When NdHg(100) [Pm-3m]/CaMnO3(010) [Pnma] is calculated with r²SCAN+rVV10, the d_min (film–substrate) is 2.32 Å and the interface dipole is -2.72 eV.
We ran r²SCAN+rVV10 on IrO2(110) [P4_2/mnm]/SrIn2O4(001) [Pnma] and found that its d_min (film–substrate) is 1.90 Å and its interface dipole is 1.68 eV.